Calculated properties

1. NaLi2Sb (space group Fm-3m): r²SCAN volume 19.7 Å³/atom
2. ScMoC2 (space group Cmcm): r²SCAN transport spin polarisation Pt (negative for minority spin) 0.0 %, ωp,min over all directions 1.89 eV, largest principal value of the plasma frequency tensor 2.57 eV, resistivity–mean free path product 37.0 10⁻¹⁶ Ω m², (ρλ)_min (best transport axis) 27.9 10⁻¹⁶ Ω m², resistivity–mean free path product along the least favorable axis 59.8 10⁻¹⁶ Ω m²
3. Li2MnOSe (space group P42/mmc): r²SCAN E_form -1.62 eV atom⁻¹
4. Ti2RuCu (space group P4mm): GGA-PBEsol electronic DOS in a window of about ±0.2 eV centered on the Fermi energy 0.923 states/eV per atom, mean magnitude of the group velocity on the Fermi surface 2.746 10⁵ m/s, G_Hill 71.49 GPa, polycrystalline Young's modulus (Hill) 188.1 GPa, elastic modulus C11 236.7 GPa, elastic modulus C12 135.0 GPa
5. RbLiSn2Te3 (space group R3m): r²SCAN+rVV10 static dielectric constant κ 36.0
6. Gd6N3Cl4F5 (space group P-4m2): r²SCAN mass density 6.77 g/cm^3, cohesion energy 5.64 eV atom⁻¹
7. L12 YAl3 (space group Pm-3m): BEEF-vdW net spin moment 0.00 μ_B/atom
8. GaO (space group P63/mmc): r²SCAN+rVV10 with independent particles and HSE06's gap, at 589 nm Δn at 589 nm (for hν < direct Eg) 0.134, refractive index n at 589 nm (below the direct band gap) 2.32